Computed values

Crystal & Space group & Method & Remark & Result \\
\hline
Hf$_2$ZrGeO$_8$ & I$\bar{4}$2m & r²SCAN & - & isochoric heat capacity (50 K) 31 J/(mol K); isochoric heat capacity (100 K) 86 J/(mol K); isochoric heat capacity (200 K) 170 J/(mol K); isochoric heat capacity (298 K) 220 J/(mol K); isochoric heat capacity (600 K) 274 J/(mol K); isochoric heat capacity (1000 K) 289 J/(mol K) \\
La3ZnSi & P-1 & r²SCAN & - & energy above hull 76 meV/atom; cohesive energy 4.01 eV/atom; states at Fermi level 0.74 per eV per atom; unenhanced Sommerfeld coefficient 8.75 mJ/(mol K²); density 5.76 g/cm³ \\
monoclinic FeRuTe₄ & P2/m & r²SCAN & - & isochoric heat capacity (50 K) 37.2 J/(mol K); isochoric heat capacity (100 K) 93.6 J/(mol K); isochoric heat capacity (200 K) 131.4 J/(mol K); isochoric heat capacity (298 K) 141.0 J/(mol K); isochoric heat capacity (600 K) 147.6 J/(mol K); isochoric heat capacity (1000 K) 148.8 J/(mol K) \\
ScFeCo & Imma & PBEsol+DMFT & - & electronic heat capacity coefficient γ 36.48 mJ/(mol K²) \\
Ta3Se2 & I4/mmm & r2SCAN+rVV10, quasi-harmonic to first order, at constant pressure, with the electrons' part, if any & - & heat capacity at constant pressure at 300 K by r2SCAN 121.5 J/(mol K) \\
barium platinum arsenide Ba$_6$Pt$_2$As & C2/m & r2SCAN+rVV10 & - & energy above hull 46 meV/atom; cohesive energy 3.97 eV/atom; states at Fermi level 0.47 per eV per atom; unenhanced Sommerfeld coefficient 9.90 mJ/(mol K²); density 5.09 g/cm³; formation energy with spin-orbit coupling -0.753 eV/atom \\
cesium barium zinc fluoride Cs$_2$BaZn$_3$F$_{12}$ & R$\bar{3}$m & r²SCAN & - & energy above hull 13 meV/atom; cohesive energy 3.74 eV/atom; states at Fermi level 0.23 per eV per atom; unenhanced Sommerfeld coefficient 9.9 mJ/(mol K²); density 4.66 g/cm³ \\
CoRh2O4 & Fd-3m & r2SCAN+U & - & isochoric heat capacity (50 K) 11.9 J/(mol K); isochoric heat capacity (100 K) 42.7 J/(mol K); isochoric heat capacity (200 K) 96.6 J/(mol K); isochoric heat capacity (298 K) 128.8 J/(mol K); isochoric heat capacity (600 K) 161.0 J/(mol K); isochoric heat capacity (1000 K) 169.4 J/(mol K) \\
lanthanum cobalt platinum arsenide La$_2$Co$_3$PtAs$_4$ & P$\bar{4}$m2 & r²SCAN & - & energy above hull 72 meV/atom; cohesive energy 4.76 eV/atom; states at Fermi level 0.37 per eV per atom; unenhanced Sommerfeld coefficient 8.8 mJ/(mol K²); density 9.05 g/cm³; formation energy with spin-orbit coupling -0.835 eV/atom \\
TiNbGe$_2$Si$_2$ & F222 & PBEsol+DMFT & - & electronic heat capacity coefficient γ 4.296 mJ/(mol K²) \\
RhIrGe4 & C2/c & r²SCAN & - & energy above hull 73 meV/atom; cohesive energy 4.93 eV/atom; states at Fermi level 0.39 per eV per atom; unenhanced Sommerfeld coefficient 5.58 mJ/(mol K²); density 9.46 g/cm³; formation energy with spin-orbit coupling -0.242 eV/atom \\
Ba$_5$Ru$_2$O$_9$Br$_2$ & P6$_3$/mmc & r²SCAN & - & vibrational entropy (50 K) 74 J/(mol K); vibrational entropy (100 K) 198 J/(mol K); vibrational entropy (200 K) 396 J/(mol K); vibrational entropy (298 K) 538 J/(mol K); vibrational entropy (600 K) 824 J/(mol K); vibrational entropy (1000 K) 1048 J/(mol K) \\
a-Co-Ta-P (18 at.% Ta and 11 at.% P, balance Co) & - & r²SCAN & a learned potential made the glass & vibrational entropy at 300 K 3.68 k_B per atom; zero-point energy 36.7 meV/atom \\
intermetallic TiPd$_2$ & I4/mmm & PBEsol+DMFT & - & electronic heat capacity coefficient γ 5.202 mJ/(mol K²) \\
magnesium indium nitride Mg$_6$In$_2$N & Fm$\bar{3}$m & r²SCAN & - & lowest optical phonon at the zone centre (negative if imaginary) 90.42 cm⁻¹; mean linear thermal expansion coefficient at 300 K 17.86 10⁻⁶/K; mean Grüneisen parameter at 300 K 1.500; heat capacity at constant pressure at 300 K 211.05 J/(mol K); entropy at 298.15 K 267.75 J/(mol K) \\
a-B$_{0.544}$N$_{0.456}$:H (32 at.% H, mass density 2.618 g cm⁻³) & - & r2SCAN+rVV10 & a learned potential made the glass; the glass is under strong stress & vibrational entropy at 300 K 0.526 k_B per atom; zero-point energy 202 meV/atom \\
intermetallic YAu$_3$Al$_3$ & P2$_1$/m & r²SCAN & - & energy above hull 45 meV/atom; cohesive energy 4.24 eV/atom; states at Fermi level 0.36 per eV per atom; unenhanced Sommerfeld coefficient 5.95 mJ/(mol K²); density 9.65 g/cm³; formation energy with spin-orbit coupling -0.675 eV/atom \\
intermetallic AuInSn & P4$_2$/mmc & r²SCAN & - & energy above hull 19 meV/atom; cohesive energy 3.21 eV/atom; states at Fermi level 0.34 per eV per atom; unenhanced Sommerfeld coefficient 2.43 mJ/(mol K²); density 9.74 g/cm³; formation energy with spin-orbit coupling -0.202 eV/atom \\
Ca7Al3N2 & Cmmm & r²SCAN & - & energy above hull 27 meV/atom; cohesive energy 3.50 eV/atom; states at Fermi level 0.46 per eV per atom; unenhanced Sommerfeld coefficient 12.8 mJ/(mol K²); density 2.26 g/cm³ \\
titanium tantalum platinum nitride Ti$_2$TaPtN & P4/mmm & r²SCAN & - & energy above hull 85 meV/atom; cohesive energy 6.70 eV/atom; states at Fermi level 0.56 per eV per atom; unenhanced Sommerfeld coefficient 6.55 mJ/(mol K²); density 11.53 g/cm³; formation energy with spin-orbit coupling -1.147 eV/atom \\
Ta2ON2 & Pmn21 & PET-MAD, harmonic, at constant volume, on a structure that the potential relaxed and DFT didn't & - & harmonic heat capacity at 298 K by a learned potential 93.5 J/(mol K) \\
bismuth copper sulfide Bi$_5$CuS$_8$ & C2 & r²SCAN & - & isochoric heat capacity (50 K) 137 J/(mol K); isochoric heat capacity (100 K) 237 J/(mol K); isochoric heat capacity (200 K) 311 J/(mol K); isochoric heat capacity (298 K) 330 J/(mol K); isochoric heat capacity (600 K) 344 J/(mol K); isochoric heat capacity (1000 K) 347 J/(mol K) \\
intermetallic Ag$_2$Au & Immm & r²SCAN & - & energy above hull 0.0 meV/atom; cohesive energy 3.12 eV/atom; states at Fermi level 0.24 per eV per atom; unenhanced Sommerfeld coefficient 1.71 mJ/(mol K²); density 13.17 g/cm³; formation energy with spin-orbit coupling -0.064 eV/atom \\
hafnium molybdenum selenide Hf$_3$MoSe$_6$ & R$\bar{3}$ & PBEsol+DMFT & - & electronic heat capacity coefficient γ 34.29 mJ/(mol K²) \\